Simulation summary

Within r2SCAN+U, Li2MnSnO4 (P2/c) is found to have a theoretical density of 5.04 g cm⁻³ and an energy relative to the most stable decomposition products of 22 meV atom⁻¹.
Within DFT (r2SCAN), Ce1 Ni2 (Fd-3m, no. 227) is found to have a theoretical density of 9.30 g cm⁻³ and a crystal binding energy relative to isolated atoms of 4.74 eV/atom.
Within r2SCAN+rVV10, Au1 Ga1 Te2 (I-42m, no. 121) is found to have a theoretical density of 6.95 g cm⁻³, an energy relative to the most stable decomposition products of 55 meV atom⁻¹ and a crystal binding energy relative to isolated atoms of 3.17 eV/atom.
Within r2SCAN+rVV10, As2 Ca2 Hg1 (Cmc2_1, no. 36) is found to have a theoretical density of 5.75 g cm⁻³, an energy relative to the most stable decomposition products of 0 meV atom⁻¹ and a crystal binding energy relative to isolated atoms of 3.29 eV/atom.
Within DFT (r2SCAN), Ga1 Ir1 Li2 (R-3m, no. 166) is found to have a theoretical density of 8.58 g cm⁻³, a crystal binding energy relative to isolated atoms of 3.66 eV/atom and a D(E_F) of 0.25 per eV per atom.
Within DFT (r2SCAN), Br2 Co13 La2 Mn2 (P321, no. 150) is found to have a theoretical density of 6.74 g cm⁻³, a crystal binding energy relative to isolated atoms of 4.38 eV/atom and a D(E_F) of 0.71 per eV per atom.
Within DFT (r2SCAN), As1 Pa2 Se1 (R-3m, no. 166) is found to have a theoretical density of 10.71 g cm⁻³, an energy relative to the most stable decomposition products of 13 meV atom⁻¹, a crystal binding energy relative to isolated atoms of 5.81 eV/atom and a D(E_F) of 1.52 per eV per atom.
Cd2AsCl2 (C2/m) was studied in r2SCAN+rVV10, where its theoretical density equals 4.82 g cm⁻³, its energy relative to the most stable decomposition products equals 41 meV atom⁻¹ and its crystal binding energy relative to isolated atoms equals 2.54 eV/atom.
Cl1 F1 V1 (I4_1md, no. 109) was studied in r2SCAN+U, where its theoretical density equals 3.13 g cm⁻³ and its energy relative to the most stable decomposition products equals 110 meV atom⁻¹.
Experiment gives Na2SO4 (Fddd) a density of 2.698 g/cm³ (given as specific gravity) and a cohesive energy of 687.7 kcal/mol (standard atomization enthalpy). Within DFT (r2SCAN), thenardite (Na2SO4) (Fddd) is found to have a theoretical density of 2.70 g cm⁻³, an energy relative to the most stable decomposition products of -144 meV atom⁻¹ and a crystal binding energy relative to isolated atoms of 4.32 eV/atom.
Be2 Ni1 S4 Si1 (Pmn2_1, no. 31) was studied in DFT-PBE, where its theoretical density equals 3.13 g cm⁻³, its energy relative to the most stable decomposition products equals 195 meV atom⁻¹ and its crystal binding energy relative to isolated atoms equals 4.26 eV/atom.
When Cl1 Ga1 Se1 (phase not stated) is measured, the density is 3.54 g/cm³. Cl1 Ga1 Se1 (P3m1, no. 156) was studied in DFT (r2SCAN), where its theoretical density equals 3.79 g cm⁻³, its energy relative to the most stable decomposition products equals 5 meV atom⁻¹ and its crystal binding energy relative to isolated atoms equals 3.23 eV/atom.
Cu1 Ge1 Lu1 Se4 (Imma, no. 74) was studied in r2SCAN+rVV10, where its theoretical density equals 6.45 g cm⁻³, its crystal binding energy relative to isolated atoms equals 4.17 eV/atom and its D(E_F) equals 0.26 per eV per atom.
Within DFT (r2SCAN), Cl1 Li3 Mo3 Na4 O12 (P-43n, no. 218) is found to have a theoretical density of 2.58 g cm⁻³, an energy relative to the most stable decomposition products of 28 meV atom⁻¹ and a crystal binding energy relative to isolated atoms of 4.90 eV/atom.
NaAu5In6 (P6/mmm) was studied in DFT (r2SCAN), where its theoretical density equals 10.25 g cm⁻³, its energy relative to the most stable decomposition products equals 136 meV atom⁻¹, its crystal binding energy relative to isolated atoms equals 2.91 eV/atom and its D(E_F) equals 0.32 per eV per atom.
Within DFT (r2SCAN), Sr2Ta3O9 (P4/mmm) is found to have a theoretical density of 7.56 g cm⁻³, an energy relative to the most stable decomposition products of 28 meV atom⁻¹, a crystal binding energy relative to isolated atoms of 7.03 eV/atom and a D(E_F) of 0.22 per eV per atom.